Simulation summary

| compound | symmetry | case | method | remark | highest-frequency Γ mode without LO–TO splitting [1/cm] |
|---|---|---|---|---|---|
| Zn₂PdMo | P4/mmm, No. 123 | - | DFT (PBEsol) | without LO-TO splitting | 238 |
| Zn(OH)2 | P212121 | - | r2SCAN meta-GGA | without LO-TO splitting | 3397 |
| PbAg₂Br₄ | C2/m, No. 12 | +1.5% biaxial strain in the (010) plane, other dimensions held | DFT (PBEsol) | without LO-TO splitting | 160 |
| LaTaP₂O₁₂S | Cc, No. 9 | - | r2SCAN meta-GGA | without LO-TO splitting | 1311 |
| Ag₂CaGeSe₄ | I222, No. 23 | - | r2SCAN+rVV10 | has imaginary modes; without LO-TO splitting | 278 |
| AgTa₂ | Fmmm, No. 69 | - | PET-OMAD-S (machine-learned potential) | without LO-TO splitting | 163 |
| Mo₄Zr | R-3m, No. 166 | - | HSE06 hybrid DFT | without LO-TO splitting | 256 |
| AgLiB₂Se₄ | I-4, No. 82 | on the lattice of LiAgB2S4 | DFT (PBEsol) | without LO-TO splitting | 709 |
| Sr2Li2HfSe5 | C2/m | - | DFT (PBEsol) | without LO-TO splitting | 415 |
| CsNiPO₄·6H₂O | F-43m, No. 216 | - | r2SCAN+U | has imaginary modes; without LO-TO splitting | 3321 |
| Zr2WMo | P4mm | - | PET-OMat-S (machine-learned potential) | without LO-TO splitting | 226 |
| NaCd2AlS4 | I-42m | on the lattice of AgCd2AlS4 | r2SCAN meta-GGA | without LO-TO splitting | 447 |